DFT results

At the r2SCAN meta-GGA level, Ga4Ir2Ba3 (space group C2/m, monoclinic) shows a bulk resistivity times mean free path along the axis where the product is largest of 39.4 ×10⁻¹⁶ Ω m².
According to r2SCAN meta-GGA, Ni4La2GeP3 (space group P-4m2, tetragonal) has a bulk resistivity times mean free path along the axis where the product is largest of 27.5 ×10⁻¹⁶ Ω m².
At the r2SCAN meta-GGA level, Pt2NiMg3Y3 (space group P-62m, hexagonal) shows a bulk resistivity times mean free path along the axis where the product is largest of 26.4 ×10⁻¹⁶ Ω m².
At the r2SCAN meta-GGA level, ordered ScSe0.5S0.5 (space group R3m, rhombohedral) shows a bulk resistivity times mean free path along the axis where the product is largest of 191 ×10⁻¹⁶ Ω m².
According to r2SCAN meta-GGA, Zn7Ca2 (space group R-3m, rhombohedral) has a bulk resistivity times mean free path along the axis where the product is largest of 25.2 ×10⁻¹⁶ Ω m².
At the r2SCAN meta-GGA level, Zn3RhSc4 (space group P4/mmm, tetragonal) shows a bulk resistivity times mean free path along the axis where the product is largest of 13.7 ×10⁻¹⁶ Ω m².
At the r2SCAN meta-GGA level, Ga3La2Ca (space group P4/mmm, tetragonal) shows a bulk resistivity times mean free path along the axis where the product is largest of 18.6 ×10⁻¹⁶ Ω m².
According to r2SCAN meta-GGA, TaNi12Si3 (space group P4/mmm) has a bulk resistivity times mean free path along the axis where the product is largest of 112 ×10⁻¹⁶ Ω m².
According to r2SCAN meta-GGA, Al7Au3Pr (space group R-3c, rhombohedral) has a bulk resistivity times mean free path along the axis where the product is largest of 67.7 ×10⁻¹⁶ Ω m².